Simulation summary

Calculations on hafnium niobium phosphide (HfNb₃P₂) in I4mm with PBEsol+DMFT yield a linear specific heat coefficient γ of 9.372 mJ/(mol K²).
With PBEsol+DMFT, we obtain for an ordered W₀.₅Mo₀.₅AlN₂(112̄0) slab in P3m1 (7.5 Å film) a linear specific heat coefficient γ of 2.360 mJ/(mol K²).